DFT results

Formula	Symmetry	Method	Cell volume (48 atoms) [Å³]	Volume per atom [Å³]
monoclinic LiBS2O8	Pc	DFT-r2SCAN	610.6	12.72